Formula & Theory & Remark & Result \\
\hline
SnS$_{2}$/SnSe$_{2}$ bilayer & HSE06 with r2SCAN's spin-orbit shift & - & calculated energy gap of SnSe$_{2}$ 1.45 eV; calculated energy gap of SnS$_{2}$ 2.46 eV \\
BiOCl/GaS bilayer & HSE06 with r2SCAN's spin-orbit shift & - & calculated energy gap of GaS 3.30 eV; calculated energy gap of BiOCl 3.51 eV \\
WSTe/MoSeS bilayer & HSE06 with r2SCAN's spin-orbit shift & unreliable, as it has next to no gap & calculated energy gap of MoSeS 1.938 eV; calculated energy gap of WSTe 1.649 eV \\
WTeSe/WSe$_{2}$ bilayer & HSE06 with r2SCAN's spin-orbit shift & - & calculated energy gap of WSe$_{2}$ 1.72 eV; calculated energy gap of WTeSe 1.49 eV \\
LaOBr/GeI$_{2}$ bilayer & HSE06 with r2SCAN's spin-orbit shift & - & calculated energy gap of GeI$_{2}$ 2.66 eV; calculated energy gap of LaOBr 5.54 eV \\
SbI$_{3}$/BiOBr bilayer & HSE06 with r2SCAN's spin-orbit shift & - & calculated energy gap of BiOBr 3.08 eV; calculated energy gap of SbI$_{3}$ 2.42 eV \\